formula, space group, case, method, remark, result, expt.
CsAu(IO3)4, "C2, monoclinic", -, r2SCAN, -, heat of formation -0.45 eV/atom, -
Fe4Co9, "R-3m, rhombohedral", -, PBE, -, density ρ 8.33 g/cc; ΔE vs. competing phases 98 meV/atom; energy of cohesion 4.93 eV/atom; total density of states (TDOS) at EF 1.04 per eV per atom, -
ZrWN, P3m1, -, PET-MAD-S 1.6 (machine-learned potential), -, lowest zone-center optical phonon frequency (negative if imaginary) 41.57 cm⁻¹, -
LaThI, "P63mc, hexagonal", -, r2SCAN+rVV10, -, density ρ 7.89 g/cc; ΔE vs. competing phases 349 meV/atom; energy of cohesion 4.55 eV/atom; total density of states (TDOS) at EF 0.75 per eV per atom, -
RuCu2Al, "Fm-3m, cubic", -, MACE-MPA-0 (machine-learned potential), -, elastic stiffness constant C11 172.7 GPa; elastic stiffness constant C12 184.4 GPa; elastic stiffness constant C44 108.8 GPa, -
TiS2, "P-3m1, trigonal", "2D slab, 2-layer-thick film", PBE+D3(BJ), -, energy of cleavage 0.56 J/m2, -
K2FeInO4, "I-4, tetragonal", -, r2SCAN+rVV10, -, average volume per atom 16.4 Å^3/atom, -
Ga2AlInO6, "R3, rhombohedral", at 2 GPa, PBEsol, -, directional harmonic mean hole mass ⟨1/mh*⟩⁻¹ 1.661 m_e, -
CsFeO2, "Pna21, orthorhombic", -, r2SCAN+U+rVV10, -, average volume per atom 18.5 Å^3/atom, -
TlInS2-III, P63/mmc, -, HSE06@PBE, -, calculated energy gap 0.70 eV, TlInS2 (C2/c): band gap 2.2 eV (indirect)
NaBiF4, "P4/mmm, tetragonal", element: Na, "a learned potential, harmonic, on a structure that the potential relaxed and DFT didn't", -, "wavenumber of the lowest-lying q = 0 optical phonon computed with an ML potential (negative for an unstable mode) 22 cm⁻¹; highest zone-centre mode wavenumber from an ML force field neglecting LO/TO splitting 393 cm⁻¹; lowest cell-doubling zone-boundary phonon frequency (MLIP, imaginary modes shown as negative) -58 cm⁻¹; most negative phonon frequency (MLIP, 0 if no imaginary modes) -58 cm⁻¹; maximum phonon frequency (machine-learning potential) 458 cm⁻¹", -
C54 TiSi2, -, at 4 GPa, PBEsol, without LO-TO splitting, highest Γ-point phonon frequency 458 cm⁻¹, -